First-principles data

HSE06+D3 gives trigonal GeSb4Te7 (P-3m1) a net magnetic moment of 0.00 μB per formula unit. r2SCAN+rVV10 predicts that LaAuO2 (Pmmn) has a net magnetic moment of 0.00 μB per formula unit. r2SCAN+rVV10 predicts that Ca2PtAuAs2 (P-6m2) has a net magnetic moment of 0.00 μB per formula unit. PBEsol predicts that Co2PtNi2 (R-3m) (remark: another spin order may be lower) has a net magnetic moment of 5.12 μB per formula unit.